First-principles data

Calculations on Rb₃GaO₃ in #12 (at 300 K) with DFT-r2SCAN yield a frequency below which heat is carried (50%) of 38 cm-1 and a frequency below which heat is carried (90%) of 298 cm-1.

With r²SCAN+rVV10, we obtain for InAlSe₂ in #140 (at 300 K) a frequency below which heat is carried (50%) of 65 cm-1 and a frequency below which heat is carried (90%) of 167 cm-1.

Calculations on AgGaGeSe4 in I-4 (at 600 K) with r²SCAN+rVV10 yield a frequency below which heat is carried (50%) of 26 cm-1 and a frequency below which heat is carried (90%) of 62 cm-1.

Calculations on K2NaAlO3 in Cmme (at 300 K) with DFT-r2SCAN yield a frequency below which heat is carried (50%) of 71 cm-1 and a frequency below which heat is carried (90%) of 319 cm-1.

Calculations on Na₂CuP₂O₇ in #15 (at 300 K) with DFT-r2SCAN yield a frequency below which heat is carried (50%) of 47 cm-1 and a frequency below which heat is carried (90%) of 219 cm-1.

With DFT-r2SCAN, we obtain for olivine iron thiogermanate (at 300 K) a frequency below which heat is carried (50%) of 48 cm-1 and a frequency below which heat is carried (90%) of 113 cm-1.

Calculations on hexagonal strontium monoaluminate in #173 (at 300 K) with DFT-r2SCAN yield a frequency below which heat is carried (50%) of 67 cm-1 and a frequency below which heat is carried (90%) of 500 cm-1.

Calculations on Cu2MgCr4S8 in R-3m (at 300 K) with DFT-r2SCAN yield a frequency below which heat is carried (50%) of 52 cm-1 and a frequency below which heat is carried (90%) of 179 cm-1.

With DFT-r2SCAN, we obtain for Ca₂BiTaO₆ in #36 (at 300 K) a frequency below which heat is carried (50%) of 40 cm-1 and a frequency below which heat is carried (90%) of 353 cm-1.

With r²SCAN+rVV10, we obtain for Mg₂CdZn₂Se₅ in #44 (at 300 K) a frequency below which heat is carried (50%) of 34 cm-1 and a frequency below which heat is carried (90%) of 94 cm-1.

Calculations on Sr₂InF₇ in #14 (at 300 K) with DFT-r2SCAN yield a frequency below which heat is carried (50%) of 46 cm-1 and a frequency below which heat is carried (90%) of 143 cm-1.

Calculations on KP₄N₇ in #62 (at 300 K) with DFT-r2SCAN yield a frequency below which heat is carried (50%) of 90 cm-1 and a frequency below which heat is carried (90%) of 359 cm-1.

With DFT-r2SCAN, we obtain for MgZrPt₂Bi₂ in #122 (at 600 K) a frequency below which heat is carried (50%) of 38 cm-1 and a frequency below which heat is carried (90%) of 72 cm-1.

Calculations on RbCaAs in #129 (at 600 K) with r²SCAN+rVV10 yield a frequency below which heat is carried (50%) of 64 cm-1 and a frequency below which heat is carried (90%) of 204 cm-1.

With DFT-r2SCAN, we obtain for CoGa₃ in #136 (at 600 K) a frequency below which heat is carried (50%) of 55 cm-1 and a frequency below which heat is carried (90%) of 232 cm-1.

Calculations on L12 TiPd₃ (at 300 K) with DFT-r2SCAN yield a frequency below which heat is carried (50%) of 100 cm-1 and a frequency below which heat is carried (90%) of 170 cm-1.